Simulation summary

Pm-3n Nb3Pt(100) on P63mc AlN(11-20) by r2SCAN+rVV10 with HSE06 band edges (remark: this method failed a lab check: a barrier's change between two metals on one substrate) → n-type Schottky barrier 2.70 eV, p-type Schottky barrier 2.94 eV
hexagonal BaSi4O9 (P-6c2, no. 188), V_O, Wyckoff position 12l (0.11, 0.44, 0.11), growth limit with the lowest defect formation energy by r2SCAN with HSE06 band edges (remark: further charges may be stable) → energy of formation for net charge +1 with the electron chemical potential at the VBM -1.48 eV, energy of formation for net charge 0 with the electron chemical potential at the VBM 1.52 eV